DFT-r2SCAN run on Fe3Pt (Fm-3m, no. 225) finished: volumetric mass density = 11.59 g/cm3, ΔE vs. competing phases = 26 meV per atom, cohesive energy of the solid = 5.10 eV/atom, density of states at the Fermi level = 0.58 per eV per atom
DFT-r2SCAN run on Fe2P-type Pd2Si, under biaxial strain of -2% in the (10-10) plane finished: cell length c = 3.431 Å, volumetric mass density = 9.579 g/cm3, nearest-neighbor distance averaged over all atoms = 2.434 Å, shortest Si nearest-neighbour distance = 2.380 Å, first-shell Si bond distance (max.) = 2.680 Å, perpendicular strain ε_⊥ along the (10-10) normal = 2.761 %; vs lab value: unstrained Pd2Si (C22 type, P-62m): a = 6.49, c = 3.45 Å; unstrained Pd2Si (P-62m): density 9.59 g/cm³